First-principles data

Formula; Symmetry; Method; Volume of the unit cell (Z = 4) [Å³]
C₁₈Cl₁₂; C2/c; PET-MAD-S 1.6+D3(BJ) (machine-learned potential); 2233